First-principles data

Task: estimate the mBJ result for BaMgSeSO₈ (R3, rhombohedral) (7.5 GPa).
Answer: computed smallest direct gap 7.029 eV

Q: What does r²SCAN give for orthorhombic BaCu₂S₂?
A: The strongest infrared line is 204 cm-1, the strongest infrared line's intensity is 392 km/mol, the total infrared intensity is 1213 km/mol and the highest polar longitudinal frequency is 278 cm-1.

Q: What does r²SCAN give for intermetallic ScCu₂Ga₂ (P4/nmm, tetragonal)?
A: The resistivity times mean free path along worst axis is 12.6 ×10⁻¹⁶ Ω m².

Q: What does GGA-PBEsol give for the (0001) surface of Ag8Cu (P-31m) (13.9 Å film)?
A: The work function is 4.54 eV.

Task: estimate the r²SCAN result for the chromium vanadium sulfide CrVS₃ (R3̄, rhombohedral).
Answer: energy above hull 31 meV/atom, cohesive energy 4.51 eV/atom and density 3.88 g/cm³

Task: estimate the r²SCAN result for H at an interstitial site next to Mg on the Ti site in anatase TiO₂ (I4₁/amd, tetragonal) (remark: the host may rearrange around Mg_Ti–H_i(+1)).
Answer: metastable transition level above valence band (+1/0) 0.26 eV

Task: estimate the r²SCAN result for intermetallic YSc₃Pd₄ (P4/mmm, tetragonal).
Answer: energy of formation -0.88 eV per atom

Q: What does HSE06 with independent particles give for LaTa₂O₅N (P4/mmm, tetragonal) (wavelength: 193)?
A: The absorption coefficient at 193 nm on HSE06's bands is 66.12 per μm and the electronic permittivity by independent particles on HSE06's bands is 4.99.